Calculated properties

Formula  Space group  Theory  Result
hexagonal zinc oxide  P63/mmc, hexagonal  PBEsol+D3  conventional cell volume 51.36 Å³; number of formula units Z 2
orthorhombic HgZn3SeTe3  Amm2, orthorhombic  PET-OMat-S (machine-learned potential)  conventional cell volume 477.3 Å³; number of formula units Z 2
tetragonal Pd6AlSb  P4/mmm, tetragonal  PET-OMAD-S (machine-learned potential)  conventional cell volume (8 atoms) 120.1 Å³
Ca4BiTe2Br  I4/mmm  MACE-MPA-0 (machine-learned potential)  conventional cell volume (Z = 2) 526.4 Å³
Pd6TeSe3  R3  r2SCAN  conventional cell volume (hexagonal axes) 586.1 Å³; number of formula units Z 3
orthorhombic Fe2SBr2  Ibam, orthorhombic  r2SCAN+rVV10  conventional cell volume 978.8 Å³; number of formula units Z 8; volume per atom 24.47 Å³
tetragonal In2Ga3As5  I-4m2, tetragonal  BEEF-vdW  conventional cell volume 530.5 Å³; number of formula units Z 2
CsCl-type nickel monosilicide  -  r2SCAN  conventional cell volume (Z = 1) 21.93 Å³; volume per atom 10.97 Å³
HfTiMo2O10  P-1  r2SCAN+D3(BJ)  conventional cell volume (14 atoms) 204.8 Å³
cubic TaRu3  Pm-3m, cubic  vdW-DF-C09  conventional cell volume 57.63 Å³; number of atoms in the cell 4; volume per atom 14.41 Å³
Cu3Al3SeS5  P31m  PBEsol  conventional cell volume (Z = 1) 224.8 Å³
Mo3Ru2Cu3  R32  HSE06  conventional cell volume (hexagonal axes, Z = 3) 330.9 Å³